First-principles data

Crystal; Space group; Theory; Remark; Result
RhTaO4 (rhodium tantalum oxide); I4_1md, #109; PBEsol; -; unit cell volume (Z = 4) 267.0 Å³
NaZnH3 (sodium zinc hydride); Pm-3m, #221; PBE; -; "unit cell volume 50.00 Å³; number of formula units Z 1; volume per atom 10.00 Å³"
Na3NbSbO14P3; Cc, #9; BEEF-vdW; -; unit cell volume (Z = 4) 1157 Å³
Cd3BeSe2Te2; Pmm2, #25; SG4; -; unit cell volume (Z = 1) 222.7 Å³
In2AlGaS4 (indium aluminum gallium sulfide); P1, #1; LDA; -; unit cell volume (8 atoms) 178.8 Å³
CO2; R-3c, #167; rev-vdW-DF2; -; "unit cell volume (hexagonal axes) 1008 Å³; number of formula units Z 24; volume per atom 14.00 Å³"
RbIF6; R-3m; optB88-vdW; -; unit cell volume (hexagonal axes, 24 atoms) 414.4 Å³
VSc2AsO8; I-4, #82; AM05; -; "unit cell volume (Z = 2) 249.0 Å³; volume per atom 10.38 Å³"
intermetallic VMo6; C2/m, #12; r²SCAN; -; unit cell volume (Z = 2) 214.9 Å³
IrCo3Ni4Ge4; P3m1; r²SCAN; -; "unit cell volume 144.6 Å³; number of atoms in the cell 12"
Pt2SnS2Te3Se; Cm, #8; HSE06+D3(BJ); doubtful: it relaxed to a cell whose proportions differ from the given one's by over 8%; "unit cell volume 398.2 Å³; number of formula units Z 2"
C15 Ru2Th; -; r²SCAN; -; "unit cell volume (24 atoms) 445.7 Å³; volume per atom 18.57 Å³"